DFT results

r2SCAN+U gives GeMgNiO<sub>4</sub> (space group Imma) (at a temperature of 300 K) a κ<sub>L</sub> of 33 W/m·K, a κ<sub>lat</sub> without phonon-isotope scattering of 34 W/m·K, a lattice thermal conductivity κ<sub>L</sub> for 100 nm grains of 14 W/m·K, a lattice thermal diffusivity α<sub>L</sub> of 11 mm²/s, a C<sub>V</sub> of 3.01 MJ/(m³ K) and a heat-capacity-weighted anharmonic linewidth (% of frequency) of 0.86.
r2SCAN predicts that GeMnNb (space group P4/nmm) has a magnetization of 0.61 T and a spin polarization at E<sub>F</sub> of 9 %.
r2SCAN predicts that Gd<sub>3</sub>OSc (space group Pm-3m) has a reflectance at 450 nm of 49 %, a reflectance at 550 nm of 54 %, a reflectance at 633 nm of 57 % and a reflectance at 650 nm of 57 %.
r2SCAN gives Au<sub>2</sub>V<sub>3</sub> (space group I4/mmm) an interband contribution to ε<sub>2</sub> at 0.5 eV of 71, an interband contribution to ε<sub>2</sub> at 0.75 eV of 46, an interband contribution to ε<sub>2</sub> at 1 eV of 37, an interband contribution to ε<sub>2</sub> at 1.25 eV of 34, an interband contribution to ε<sub>2</sub> at 1.5 eV of 32 and an interband contribution to ε<sub>2</sub> at 2 eV of 30.